First-principles data

Within r²SCAN, tetragonal AlH4Na (at 300 K) is found to have a median MFP of heat-carrying phonons of 6.6 nm, a median group speed of heat-conducting phonon modes of 2.9 km s⁻¹ and a median lifetime of heat-carrying phonons of 2.5 ps.
AgHfO7Si2 in C2 (at 300 K) was studied in r²SCAN, where its median MFP of heat-carrying phonons equals 7.7 nm, its median group speed of heat-conducting phonon modes equals 2.9 km s⁻¹ and its median lifetime of heat-carrying phonons equals 2.4 ps.
Within r²SCAN, Ti3W in Fm-3m (at 300 K) is found to have a median MFP of heat-carrying phonons of 8.6 nm, a median group speed of heat-conducting phonon modes of 2.1 km s⁻¹ and a median lifetime of heat-carrying phonons of 5.2 ps.
IrNiO6Sb in P42nm (at 300 K) was studied in r2SCAN+U, where its median MFP of heat-carrying phonons equals 120 nm, its median group speed of heat-conducting phonon modes equals 3.4 km s⁻¹ and its median lifetime of heat-carrying phonons equals 30 ps.
Within r²SCAN, S6V5 in P-31c (at 300 K) is found to have a median MFP of heat-carrying phonons of 54 nm, a median group speed of heat-conducting phonon modes of 3.6 km s⁻¹ and a median lifetime of heat-carrying phonons of 14 ps.
CaCdP2Sr in Cmc21 (at 600 K) was studied in r2SCAN+rVV10, where its median MFP of heat-carrying phonons equals 23 nm, its median group speed of heat-conducting phonon modes equals 2.6 km s⁻¹ and its median lifetime of heat-carrying phonons equals 7.2 ps.
Br6Ca2Ge in P-31m (at 300 K) was studied in r2SCAN+rVV10, where its median MFP of heat-carrying phonons equals 13 nm, its median group speed of heat-conducting phonon modes equals 1.7 km s⁻¹ and its median lifetime of heat-carrying phonons equals 7.4 ps.
Within r2SCAN+U, Cr2O13P4 in P21/c (at 600 K) is found to have a median MFP of heat-carrying phonons of 10 nm, a median group speed of heat-conducting phonon modes of 3.6 km s⁻¹ and a median lifetime of heat-carrying phonons of 2.9 ps.
BeCrCs2S4 in Fddd (at 300 K) was studied in r2SCAN+rVV10, where its median MFP of heat-carrying phonons equals 8.2 nm, its median group speed of heat-conducting phonon modes equals 1.9 km s⁻¹ and its median lifetime of heat-carrying phonons equals 5.2 ps.
CaLaNS in R3m (at 300 K) was studied in r²SCAN, where its median MFP of heat-carrying phonons equals 23 nm, its median group speed of heat-conducting phonon modes equals 2.7 km s⁻¹ and its median lifetime of heat-carrying phonons equals 7.7 ps.
Ba3CaSe4 in Cmmm (at 300 K) was studied in r2SCAN+rVV10, where its median MFP of heat-carrying phonons equals 32 nm, its median group speed of heat-conducting phonon modes equals 1.9 km s⁻¹ and its median lifetime of heat-carrying phonons equals 18 ps.
FNZr in P21/c (at 300 K) was studied in r²SCAN, where its median MFP of heat-carrying phonons equals 9.4 nm, its median group speed of heat-conducting phonon modes equals 3.7 km s⁻¹ and its median lifetime of heat-carrying phonons equals 2.9 ps.
As2P6Sr5 in C2/m (at 300 K) was studied in r2SCAN+rVV10, where its median MFP of heat-carrying phonons equals 44 nm, its median group speed of heat-conducting phonon modes equals 2.4 km s⁻¹ and its median lifetime of heat-carrying phonons equals 15 ps.
Na2PdSe2 in Cmc21 (at 300 K) was studied in r²SCAN, where its median MFP of heat-carrying phonons equals 9.4 nm, its median group speed of heat-conducting phonon modes equals 2.0 km s⁻¹ and its median lifetime of heat-carrying phonons equals 3.9 ps.
Within r2SCAN+U, B2Co3O6 in Pnnm (at 600 K) is found to have a median MFP of heat-carrying phonons of 12 nm, a median group speed of heat-conducting phonon modes of 3.5 km s⁻¹ and a median lifetime of heat-carrying phonons of 3.0 ps.
cubic CdO2 in Pa-3 (at 300 K) was studied in r²SCAN, where its median MFP of heat-carrying phonons equals 49 nm, its median group speed of heat-conducting phonon modes equals 2.3 km s⁻¹ and its median lifetime of heat-carrying phonons equals 24 ps.